crystal & space group & functional & remark & result \\
\hline
Au2CdZn & P4/mmm & r2SCAN & - & net magnetic moment 0.00 μB per formula unit \\
Ag$_{5}$PSe$_{4}$Cl$_{2}$ & Amm2, No. 38 & r2SCAN+rVV10 & - & net magnetic moment 0.00 μB/formula unit \\
Cr$_{2}$NF$_{2}$Cl & Pmmm, No. 47 & PBEsol & another spin order may be lower & net magnetic moment 4.34 μB per formula unit \\
Ti$_{12}$Ir$_{2}$PtSi & Fm$\bar{3}$, No. 202 & r2SCAN & - & net magnetic moment 0.00 μB/formula unit \\